First-principles data

r²SCAN gives Y$_{11}$Nb$_{3}$O$_{24}$ (P1) a formation enthalpy of -3.68 eV/atom.

r2SCAN+D4 gives K$_{2}$SrZn$_{2}$Se$_{3}$S (P1) (P1 order with 44% unlike pairs) (remark: doubtful: it includes the strain energy of another functional's geometry) a formation enthalpy of -1.39 eV/atom.